First-principles data

r²SCAN predicts that BeBaSiO4 in #8 has an occupation n_5p per Ba atom of 5.9, an occupied Ba 5p band centre relative to the VBM of -10.53 eV, an occupation n_3p per Si atom of 1.0, an occupied Si 3p band centre relative to the VBM of -4.03 eV, an occupation n_2p per O atom of 5.2 and an occupied O 2p band centre relative to the VBM of -2.39 eV.
r²SCAN gives AgAuSc2 in #51 a formation energy from the elements of -0.45 eV per atom.
r²SCAN, against HSE06's band edges gives As_Mo in Mo6Th2SrK2O24 in #2 a defect donor level below the conduction band edge of 2.45 eV, an acceptor level position above Ev of 1.57 eV and a deepest defect level measured from the nearest band edge of 1.57 eV.
r²SCAN+rVV10 predicts that Au4BaAs2 in #12 has an As quadrupolar coupling magnitude of 132 MHz and a highest As NQR frequency of 66.8 MHz.
GGA-PBEsol gives CuAu3Mn2 in #123 a magnetic moment per atom of 0.00 μB per atom.
r²SCAN gives Ba4GeSi in #166 an occupation n_5p per Ba atom of 6.0, an occupied Ba 5p band centre relative to the VBM of -14.07 eV, an occupation n_4s per Ge atom of 1.7, an occupied Ge 4s band centre relative to the VBM of -7.00 eV, an occupation n_4p per Ge atom of 4.4 and an occupied Ge 4p band centre relative to the VBM of -0.82 eV.
HSE predicts that LaBrClI in #6 (+2.25% shear strain between [100] and [010]) has a lowest optical phonon frequency at Γ (imaginary shown as negative) of 58.22 cm⁻¹.
r²SCAN predicts that zinc-blende cadmium oxide (at 300 K) has an ω at 50% κph accumulation (100 nm grains) of 64 cm⁻¹ and an ω at 90% κph accumulation (100 nm grains) of 152 cm⁻¹.
r²SCAN gives W5Si3-type Cr5Si3 a formation energy from the elements of -0.19 eV per atom. As measured, Cr5Si3 (I4/mcm) has a formation enthalpy of -0.347 eV/atom (298 K).
GGA-PBEsol predicts that GaCu2Mn (110) in #225 (6.2 Å film) (remark: doubtful) has a spin polarisation of the electronic states near the Fermi level of -24.76 %.
PET-OMAD-S (machine-learned potential) predicts that a neutral Ca-on-Zn antisite in Ca2Rh3Zn in R-3m (24-atom cell, from the pure elements) has an E_form of 1.64 eV.
r²SCAN gives Na4Cu(P3O9)2·4H2O in #2 a calculated band-gap energy of 1.67 eV.
r²SCAN+rVV10 gives C4H4ON2S in #2 an energy above the ground-state hull of 139 meV per atom, a cohesion energy of 4.89 eV per atom and a density of 1.70 g/cm³.
r²SCAN+rVV10 gives 1L WSe2 supported on NbC(100) an unrelaxed work of adhesion of 0.536 J/m^2, a monolayer–substrate separation of 3.178 Å, a WF of the contact of 3.715 eV and a change in vacuum level upon adsorption of the 2D material of 0.143 eV.
r²SCAN+rVV10 gives In3CuP2Te2 in #115 a zz component of the Cu electric-field-gradient tensor in its principal axis system of -1.05 ×10²¹ V/m², an asymmetry parameter η of the Cu EFG tensor of 0.00, a Cu quadrupolar coupling magnitude of 5.59 MHz, a highest Cu NQR frequency of 2.79 MHz, a zz component of the P electric-field-gradient tensor in its principal axis system of -0.76 ×10²¹ V/m² and an asymmetry parameter η of the P EFG tensor of 0.52.
r²SCAN with independent particles and HSE06's gap, where absorption reaches 1 per μm gives bismuth oxyselenide (Bi2O2Se) in #139 (on the r2SCAN structure) (remark: by direct transitions alone, 1.05 eV above the indirect gap) a calculated optical band gap of 2.15 eV.
r²SCAN gives Zr3Ti2Ga3 in P63/mcm (remark: metallic, and in good metals electrons carry most of the heat) a K/G of 1.56, a longitudinal sound velocity of 5.84 km s⁻¹, a transverse elastic wave velocity vt of 3.44 km s⁻¹, a Debye-averaged speed of sound of 3.81 km s⁻¹, a Debye temperature (ΘD) of 427 K and a κph,min of 1.0 W/(m K).
r²SCAN+rVV10 gives P42/ncm AuI(001) on I4/mmm Sr2TiO4(001) a work of separation of 0.354 J/m^2, a shortest interatomic distance across the interface of 2.96 Å and an interfacial dipole of 0.877 eV.
r²SCAN+rVV10 gives the In(101) (I4/mmm)/CuI(111)B (F-43m) interface, fit 3 (remark: this method failed a lab check: work of separation) a work of separation of 0.497 J/m^2.
r²SCAN predicts that SrLi4Sb2 in #166 has a hole effective mass in the ab plane of 0.33 mₑ and a c-axis hole effective mass of 1.4 mₑ.
r²SCAN-L predicts that Sn2GeSSe5 in P3m1 (remark: doubtful: it includes the strain energy of another functional's geometry) has a formation energy from the elements of -0.30 eV per atom.
r²SCAN predicts that AlZnCu in #62 has a width of the photon-energy range with hyperbolic dispersion of 0.00 eV and an absorptive part ε2 of the interband dielectric function averaged from 800 to 2500 nm of 28.
r²SCAN with HSE06 band edges predicts that Ca_Ti in TiCa4N4 in #2 (in the growth that favours it most) (remark: further charges may be stable) has a ΔEf(q = +3) with the Fermi energy at the VBM of 1.08 eV, a ΔEf(q = +2) with the Fermi energy at the VBM of 1.23 eV, a ΔEf(q = +1) with the Fermi energy at the VBM of 2.19 eV, a ΔEf(q = 0) with the Fermi energy at the VBM of 3.50 eV, a ΔEf(q = -1) with the Fermi energy at the VBM of 3.91 eV and a ΔEf(q = -2) with the Fermi energy at the VBM of 4.94 eV.
r²SCAN+rVV10 gives the Pd3B(010) (Pnma)/Na2Se(111) (Fm-3m) interface a shortest interatomic distance across the interface of 2.63 Å and an interfacial dipole of 2.27 eV.